Computed values

Ba1 Cu1 Mn1 Te3 (Cmcm) was studied in r2SCAN + spin-orbit coupling, where its orbital moments (spins along c, Cu) equals -0.004 μB, its orbital moments (spins along c, Mn) equals 0.037 μB and its orbital moments (spins along b, Cu) equals -0.008 μB.
Within r2SCAN+rVV10 shifted to the HSE06 gap, C5H12CuIN2S (P-1) is found to have a refractive index at 589 nm (at 4° from b) of 1.75, a refractive index at 589 nm (at 19° from c) of 1.76 and a refractive index at 589 nm (at 22° from a) of 2.03.
Within GFN1-xTB (tight binding), rhombohedral dibismuth triselenide (R3̄m) (under uniaxial strain of -1.2% in the [112̄0] direction) is found to have a lowest optical phonon at the zone centre (negative if imaginary) of 46.14 cm⁻¹.
Within r2SCAN, Pb1 Yb1 (P4/mmm) is found to have a states at the Fermi level of 0.65 per eV per atom.
Within HSE06 + spin-orbit coupling, Al1 In1 Se2 (I4/mcm) is found to have a undoped Seebeck coefficient with scattering by density of states (300 K) of -19 μV/K, a undoped Seebeck coefficient with scattering by density of states (600 K) of -55 μV/K and a undoped Seebeck coefficient with scattering by density of states (900 K) of -74 μV/K.
A (0001) slab of O13 Pb1 Si3 Y4 (P6₃) was studied in r2SCAN (remark: may be polar), where its surface energy equals 1.2 J/m2.
Cs2 H6 In1 Na1 (Fm3̄m) was studied in r2SCAN, where its highest NQR line (H) equals 0.021 MHz.
Within mBEEF, PbCd2SnS4 (Pmmm) is found to have an energy of formation of -0.5 eV/atom.
Cr3 Ga1 Rh4 (I4/mmm) was studied in r2SCAN, where its field gradient Vzz (Rh) equals 3.38 ×10²¹ V/m², its field gradient's asymmetry (Rh) equals 0.31, its field gradient Vzz (Ga) equals -0.49 ×10²¹ V/m², its field gradient's asymmetry (Ga) equals 0.00, its quadrupole coupling size (Ga) equals 2.04 MHz and its highest NQR line (Ga) equals 1.02 MHz.
La3CuCo2O9 (P-3c1) was studied in r2SCAN+U, where its gap slope with pressure equals -4.1 meV/GPa, its theoretical gap slope with log volume equals 0.70 eV, its theoretical least direct gap slope with log volume equals -0.23 eV, its log moment slope with log volume equals 0.90 and its hydrostatic bulk modulus equals 171 GPa.
Po1 S3 Sr1 (Pna2₁) was studied in r2SCAN+rVV10, where its volume equals 27 Å³/atom.
Os1 P1 S1 (P2₁/c) was studied in r2SCAN, where its vibrational free energy (50 K) equals 57 meV/atom, its vibrational free energy (100 K) equals 56 meV/atom, its vibrational free energy (200 K) equals 47 meV/atom, its vibrational free energy (298 K) equals 30 meV/atom, its vibrational free energy (600 K) equals -59 meV/atom and its vibrational free energy (1000 K) equals -235 meV/atom.
Within r2SCAN+rVV10, KI4 (P1) is found to have a unscreened plasma energy of free electrons of 4.38 eV, a least unscreened plasma energy over polarisations of 0.05 eV, a lowest plasmon of 4.68 eV, a width of clear window above plasmon of 1.55 eV, a plasmonic quality −ε1/ε2 at 633 nm of 0.90 and a sunlight absorbed by an opaque piece of 59 %.
Within r2SCAN+rVV10 with HSE06 band edges, Sb on the Cu site in příbramite (copper antimony diselenide) (in the growth environment that most promotes this defect) (remark: further charges may be stable) is found to have a formation energy with Fermi level at valence band top (charge +2) of 0.71 eV, a formation energy with Fermi level at valence band top (charge +1) of 1.88 eV and a formation energy with Fermi level at valence band top (charge 0) of 3.07 eV.
Within r2SCAN, zinc germanium dinitride (I4̄2d) is found to have an electrons per atom (filled shells, Zn 3d) of 10, a band centre from the valence band top (filled shells, Zn 3d) of -5.31 eV, an electrons per atom (filled shells, Ge 4s) of 0.9, a band centre from the valence band top (filled shells, Ge 4s) of -10.40 eV, an electrons per atom (filled shells, Ge 4p) of 1.2 and a band centre from the valence band top (filled shells, Ge 4p) of -4.60 eV.
Au1 La1 S1 Se2 Sr1 (Cmcm) was studied in r2SCAN+rVV10, where its quadrupole coupling size (S) equals 12.8 MHz and its highest NQR line (S) equals 7.30 MHz.
Within r2SCAN, VPd9Ag2 (P4/mmm) is found to have an energy of formation of -0.1 eV/atom.
Within r2SCAN, Ir1 Na1 O4 Rb3 (C2/c) is found to have an energy above hull of 2 meV/atom, a cohesive energy of 3.80 eV/atom, a density of 4.75 g/cm³ and a formation energy with spin-orbit coupling of -1.377 eV/atom.
Within r2SCAN, Zr6ZnBi (Pm-3) is found to have a mean Bader charge (Zr) of 0.49 e, a mean Bader charge (Zn) of -1.37 e and a mean Bader charge (Bi) of -1.55 e.
Within HSE06, RbKCaPbO4 (P2/m) (remark: doubtful: it includes the strain energy of another functional's geometry) is found to have an energy of mixing from K2CaPbO4 and Rb2CaPbO4 in the P2/m structure of 16.14 meV/atom.
A Mo-on-Hf substitution (3-fold site) in Co2 Hf5 Sb1 (Fmmm) (sublattice concentration 1/20) was studied in AM05 (remark: doubtful: it includes the strain energy of another functional's geometry), where its substitution energy equals 1.2 eV.
Ga2 S1 Te2 (Cc) was studied in r2SCAN+rVV10, where its nearest neighbours (Ga–S) equals 2.36 Å and its nearest neighbours (Ga–Te) equals 2.54 Å.
Pd1 Ta2 (P4/nmm) (2 GPa) was studied in r2SCAN, where its lowest optical phonon at the zone centre (negative if imaginary) equals 81.63 cm⁻¹.
Al9 B2 Cr1 O18 (P1) was studied in r2SCAN+U, where its other spins edge below the valence band top equals 1.24 eV and its other spins edge above the conduction band bottom equals 0.41 eV.